DFT results

Crystal; Space group; Theory; Remark; Result
Pd2InBi; Pbcm; r2SCAN meta-GGA; -; volume of the unit cell (16 atoms) 341.0 Å³
trigonal SnGeSe4; P-3m1; DFT-LDA; -; "volume of the unit cell 137.5 Å³; number of formula units Z 1"
tetragonal LaRuVSi2; I-4m2; r2SCAN meta-GGA; -; "volume of the unit cell 180.7 Å³; number of formula units Z 2"
monoclinic Hg2Sn2AsSb3; C2; vdW-DF2; -; "volume of the unit cell 616.2 Å³; number of atoms in the cell 16; volume per atom 38.51 Å³"
Eu3Zn2Sb3O14; R-3m; r2SCAN meta-GGA; -; "volume of the unit cell (hexagonal axes, Z = 3) 823.0 Å³; volume per atom 12.47 Å³"
monoclinic Be3Bi2P4; C2/m; r2SCAN+rVV10; -; "volume of the unit cell (Z = 8) 1442 Å³; volume per atom 20.03 Å³"
rhombohedral B4N2PAs; R3m; HSE06 hybrid DFT; -; "volume of the unit cell (hexagonal axes) 218.8 Å³; number of formula units Z 3"
orthorhombic CdSnO3; -; HSEsol; -; volume of the unit cell (Z = 4) 235.4 Å³
tetragonal BaCu2S2; I4/mmm; DFT (PBEsol); -; "volume of the unit cell (10 atoms) 182.9 Å³; volume per atom 18.29 Å³"
GeSi3; Pmmn; AM05; -; "volume of the unit cell 165.3 Å³; number of formula units Z 2"
tetragonal HfMn2AsP; P4/nmm; r2SCAN meta-GGA; doubtful: the cells may be in different spin or electronic states, so their differences needn't come from the stated change; "volume of the unit cell (10 atoms) 144.4 Å³; volume per atom 14.44 Å³"
tetragonal Ag2MgGeS4; P-42m; r2SCAN meta-GGA; -; "volume of the unit cell 179.0 Å³; number of formula units Z 1; volume per atom 22.38 Å³"
CsAu2As; Cmcm; r2SCAN meta-GGA; -; "volume of the unit cell (16 atoms) 534.6 Å³; volume per atom 33.41 Å³"
ZrNbRu2; P4/mmm; DFT-LDA; -; "volume of the unit cell 63.70 Å³; number of formula units Z 1; volume per atom 15.93 Å³"
C15 CaAl2; Fd-3m; DFT (PBE); -; "volume of the unit cell 514.6 Å³; number of formula units Z 8"
MoP2; C2/m; SevenNet-l3i5 (machine-learned potential); -; volume of the unit cell (Z = 4) 178.3 Å³
HgZn2S3; P3m1; DFT-LDA; -; "volume of the unit cell (Z = 1) 122.3 Å³; volume per atom 20.39 Å³"
rhombohedral Y4Cd3In; R-3m; r2SCAN+rVV10; -; "volume of the unit cell (hexagonal axes, 24 atoms) 619.4 Å³; volume per atom 25.81 Å³"
trigonal Cu2SSe; P3m1; DFT (PBE); -; volume of the unit cell (8 atoms) 153.8 Å³
triclinic AuTeCl7; P-1; r2SCAN+D4; -; "volume of the unit cell 516.6 Å³; number of atoms in the cell 18; volume per atom 28.70 Å³"
triclinic Sc2ZrTaN5; P-1; r2SCAN meta-GGA; -; "volume of the unit cell 224.8 Å³; number of formula units Z 2"
monoclinic Ti5O2; C2/c; r2SCAN meta-GGA; -; "volume of the unit cell 362.3 Å³; number of atoms in the cell 28"
cubic NaPbTiBiO6; F-43m; DFT (PBEsol); -; "volume of the unit cell (Z = 4) 518.2 Å³; volume per atom 12.96 Å³"
orthorhombic NbAsO5; Pnma; SevenNet-0+D3(BJ) (machine-learned potential); -; "volume of the unit cell (28 atoms) 456.5 Å³; volume per atom 16.30 Å³"
Fe3Au8; C2/m; EAM (force field); -; "volume of the unit cell (22 atoms) 338.1 Å³; volume per atom 15.37 Å³"
Zn5HgSe5Te; P3m1; DFT (PBEsol); -; "volume of the unit cell 292.5 Å³; number of formula units Z 1; volume per atom 24.38 Å³"
tetragonal ZrNi2Pt; P4/mmm; r2SCAN meta-GGA; -; "volume of the unit cell 56.24 Å³; number of atoms in the cell 4"
cubic PdLiIn2; Fm-3m; DFT (PBEsol); -; "volume of the unit cell 276.4 Å³; number of atoms in the cell 16"
hexagonal GdPdPb; P-62m; r2SCAN meta-GGA; -; volume of the unit cell (9 atoms) 207.8 Å³
monoclinic Th4SiGe3Se4; C2/m; r2SCAN meta-GGA; -; volume of the unit cell (24 atoms) 578.5 Å³
tetragonal BaRuP; P4/nmm; HISS; -; "volume of the unit cell 162.3 Å³; number of formula units Z 2"
tetragonal Nb4Ru3Al; P4/mmm; PET-OMAD-S (machine-learned potential); -; volume of the unit cell (8 atoms) 126.2 Å³